In3GaTe4 in #97 / LDA / unit-cell volume: 452.9 Å³ / number of formula units Z: 2